W-Ag compound W6Ag (space group R-3, no. 148), (10-10) facet, 10.3 Å slab by HSE06 -> work function φ 4.76 eV
AgAsSe (space group Pnma, no. 62) by r2SCAN+rVV10 -> cell volume per atom 25.1 A^3/atom
lanthanum manganese oxide (LaMnO4) (space group P21/c, no. 14) by r2SCAN+U shifted to the HSE06 gap -> direct absorption edge (α = 1 μm⁻¹) 2.98 eV, calculated E_onset − E_g 0.03 eV, direct absorption edge (α = 10 μm⁻¹) 3.31 eV, direct absorption coefficient at 589 nm 0.00 per μm, limiting efficiency of a 0.5-micrometre-thick solar cell based on the direct absorption spectrum 4.7 %
Ta-Mo-Ru-Co compound TaMoRu3Co3 (space group P-4m2, no. 115) by r2SCAN+rVV10 -> density of states N(E) averaged over approximately E_F ± 0.2 eV 0.844 states/eV per atom
copper magnesium gallium selenide (CuMg2GaSe4) (space group I-4, no. 82) by r2SCAN -> magnetic moment 0.00 μ_B/atom
Nb2PdSe2S4 (space group C2/m, no. 12) by r2SCAN+rVV10 -> palladium 4d density of states at the Fermi energy per eV per palladium atom 0.067, niobium 4d density of states at the Fermi energy per eV per niobium atom 0.42, selenium 4p density of states at the Fermi energy per eV per selenium atom 0.085, sulfur 3p density of states at the Fermi energy per eV per sulfur atom 0.058
massicot (PbO), interstitial Li (Li_{i}), at the defect's most favorable μ limit by r2SCAN+rVV10 with HSE06 band edges -> defect formation energy at the valence band maximum (q = +1) -0.55 eV
Sc-Co-Ni compound Sc3Co2Ni (space group P4/mmm, no. 123) by r2SCAN -> modulus of elasticity in shear 62.9 GPa, elastic modulus (E) 158 GPa, lateral contraction ratio ν 0.25, theoretical density 5.54 g/cm³, incompressibility K 106 GPa, universal elastic anisotropy index 0.03